DFT results

CuNd₂O₄ (I4/mmm) by DFT (r2SCAN) (remark: other calculations of this phase find no net moment) -> total spin moment per formula unit 5.75 μB
NaRhS2 (R-3m) by r2SCAN+rVV10 -> total spin moment per formula unit 0.00 μB
ZnNiCoO₄ (Imma) by DFT (r2SCAN) (remark: another spin order may be lower) -> total spin moment per formula unit 1.00 μB
GaCsP (Immm) by HSEsol -> total spin moment per formula unit 0.00 μB
AlGaCa₂Li₂N₄ (P2₁) by r2SCAN+rVV10 -> total spin moment per formula unit 0.00 μB
Mg3B7O13Cl (F-43c) by DFT (r2SCAN) -> total spin moment per formula unit 0.00 μB
Ba2Ni2Ga (P-3m1) by r2SCAN+rVV10 (remark: the magnetic order is undecided) -> total spin moment per formula unit 0.7 μB
Al₂Te₄O₁₁ (P1) by r2SCAN+D4 -> total spin moment per formula unit 0.00 μB